First-principles data

r2SCAN+rVV10 predicts that AlInP2(100) [P-4m2] [zincblende (110)]/HfO2(110) [Pca21] has a work of separation of 1.46 J/m², a shortest distance across of 1.78 Å and an interface dipole of 2.00 eV. r2SCAN+rVV10 predicts that Bi2Ru2O7(111) [Fd-3m]/TiSi(001) [Pnma] has a work of separation of 3.07 J/m², a shortest distance across of 1.70 Å and a contact potential of -0.243 eV. r2SCAN+rVV10 predicts that K2Pt(110) [Fm-3m]/Ca2Ta2O7(110) [Fd-3m] has a work of separation of 0.735 J/m², a shortest distance across of 2.51 Å and an interface dipole of -0.457 eV. r2SCAN+rVV10 gives Ta4AlC3(0001) [P63/mmc]/Cu(111) [Fm-3m] a work of separation of 4.32 J/m², a shortest distance across of 2.51 Å and a contact potential of 0.0121 eV. r2SCAN+rVV10 gives Pt(111) [Fm-3m]/WTe2(001) [Pmn21] a work of separation of 1.51 J/m², a shortest distance across of 2.47 Å and a contact potential of 1.14 eV. r2SCAN+rVV10 predicts that a Be(0001) coating on YB-terminated YB2(11−21) has a work of separation of 3.04 J/m², a work of adhesion (at most twice the metal's surface energy) of 3.04 J/m², a contact angle of 58 degrees and a spacing of 1.46 Å. r2SCAN+rVV10 predicts that Hf(10-11) [P63/mmc]/Au(110) [Fm-3m], coincidence cell 4 has a work of separation of 4.20 J/m², a shortest distance across of 2.67 Å and a contact potential of -1.16 eV. r2SCAN+rVV10 predicts that Pd7Se2(001) [P21/c]/Mg3Sb2(0001) [P-3m1] (remark: this method failed a lab check: work of separation) has a work of separation of 2.37 J/m². r2SCAN+rVV10 gives Fm-3m HgF2(110) on P4mm BaTiO3(100), fit 3 a work of separation of 1.45 J/m², a shortest distance across of 1.93 Å and an interface dipole of -0.106 eV. r2SCAN+rVV10 gives Fm-3m PbS(110) on Pna21 LiB3O5(100) a work of separation of 0.50 J/m², a shortest distance across of 2.38 Å and an interface dipole of 0.60 eV. r2SCAN+rVV10 predicts that Pr(0001) [P63/mmc]/La2O3(0001) [P-3m1] (remark: this method failed a lab check: work of separation) has a work of separation of 1.17 J/m². r2SCAN+rVV10 gives a Sn(100) coating on B-terminated TiB2(0001) a work of separation of 2.27 J/m², a work of adhesion (at most twice the metal's surface energy) of 1.19 J/m², a contact angle of 0 degrees and a spacing of 2.35 Å. r2SCAN+rVV10 predicts that Cu3Sn(100) [Pmmn]/Ta2O5(100) [C2/c] (remark: this method failed a lab check: work of separation) has a work of separation of 0.84 J/m². r2SCAN+rVV10 gives GeAsSe(001) [Pnna]/CdTe(110) [F-43m] a work of separation of 0.17 J/m², a shortest distance across of 3.54 Å and an interface dipole of 0.03 eV. r2SCAN+rVV10 gives RuAl(111) [Pm-3m]/CuSbS2(001) [Pnma] (remark: this method failed a lab check: work of separation) a work of separation of 2.99 J/m². r2SCAN+rVV10 predicts that TiSb2(101) [I4/mcm]/Cu6Sn5(001) [C2/c] has a work of separation of 1.56 J/m², a shortest distance across of 2.52 Å and a contact potential of -0.201 eV. r2SCAN+rVV10 gives MoS2(0001) [P63/mmc]/BiS2(110) [C2/m] a work of separation of 0.32 J/m², a shortest distance across of 3.22 Å and an interface dipole of 0.07 eV. r2SCAN+rVV10 gives AlN(11-20) [P63mc]/Ag2BaSnSe4(001) [I222] a work of separation of 0.76 J/m², a shortest distance across of 2.29 Å and an interface dipole of 0.09 eV. r2SCAN+rVV10 predicts that AlInP2(001) [P-4m2] [zincblende (100)]/ThOSe(001) [P4/nmm] has a work of separation of 0.79 J/m², a shortest distance across of 2.84 Å and an interface dipole of -0.37 eV. r2SCAN+rVV10 gives Sr3BiN(110) [Pm-3m]/SiC(110) [F-43m] a work of separation of 1.75 J/m², a shortest distance across of 1.76 Å and an interface dipole of -3.58 eV. r2SCAN+rVV10 gives BeO(10-10) [P63mc]/Ta2O5(110) [C2/c] a work of separation of 0.917 J/m², a shortest distance across of 1.63 Å and an interface dipole of 0.127 eV. r2SCAN+rVV10 gives IrO2(101) [P42/mnm]/Ag4SiO4(110) [P42/n] (remark: this method failed a lab check: work of separation) a work of separation of 1.32 J/m². r2SCAN+rVV10 gives TiAlN2(110) [P4/mmm] [rock salt (100)]/BeO(10-10) [P63mc] (remark: this method failed a lab check: work of separation) a work of separation of 1.19 J/m². r2SCAN+rVV10 gives MoP(10-10) [P-6m2]/ZnF2(110) [P42/mnm] (remark: this method failed a lab check: work of separation) a work of separation of 0.45 J/m². r2SCAN+rVV10 predicts that Nb(110) [Im-3m]/Cu3AsS4(010) [Pmn21] (remark: this method failed a lab check: work of separation) has a work of separation of 3.68 J/m². r2SCAN+rVV10 predicts that Mo2N(001) [I41/amd]/PrOBr(001) [P4/nmm] (remark: this method failed a lab check: work of separation) has a work of separation of 0.58 J/m². r2SCAN+rVV10 gives In(101) [I4/mmm]/LaMg(100) [Pm-3m] a work of separation of 1.94 J/m², a shortest distance across of 3.27 Å and a contact potential of 1.46 eV. r2SCAN+rVV10 gives I4/mmm TiAl3(101) on P21/c ZrO2(11-1) (remark: this method failed a lab check: work of separation) a work of separation of 1.57 J/m². r2SCAN+rVV10 gives BeSe(110) [F-43m]/As2Te3(201) [C2/m] a work of separation of 0.20 J/m², a shortest distance across of 2.82 Å and an interface dipole of 0.24 eV. r2SCAN+rVV10 gives ZrSi2(010) [Cmcm]/Fe4N(100) [Pm-3m] a work of separation of 5.56 J/m², a shortest distance across of 2.36 Å and a contact potential of 1.25 eV. r2SCAN+rVV10 predicts that ScRh3(111) [Pm-3m]/CaS(100) [Fm-3m], coincidence cell 2 (remark: this method failed a lab check: work of separation) has a work of separation of 1.37 J/m². r2SCAN+rVV10 predicts that ThN(100) [Fm-3m]/B(10-11) [R-3m] (remark: this method failed a lab check: work of separation) has a work of separation of 3.10 J/m².